Simulation summary

Q: What does r²SCAN+rVV10 give for C16H16Ag2F6N2O6S4 (P-1, triclinic)?
A: The gap slope with pressure is -80.2 meV/GPa, the theoretical gap slope with log volume is 1.22 eV, the theoretical least direct gap slope with log volume is 1.22 eV and the hydrostatic bulk modulus is 15.2 GPa.

Task: estimate the PET-OMAD-S (machine-learned potential) result for MgGa2PbN4 (I-42m, tetragonal).
Answer: lowest optical phonon at the zone centre (negative if imaginary) 126.8 cm⁻¹, mean lattice thermal conductivity at 300 K 36.97 W/(m K), lattice thermal conductivity across the c axis at 300 K 38.65 W/(m K), lattice thermal conductivity along the c axis at 300 K 33.61 W/(m K) and mean lattice thermal conductivity at 300 K with a single isotope of each element 38.37 W/(m K)